First-principles data

When CrHf₃Se₆ in R-3 is calculated with r2SCAN meta-GGA, the states at Fermi level with spin-orbit coupling is 0.29 per eV per atom.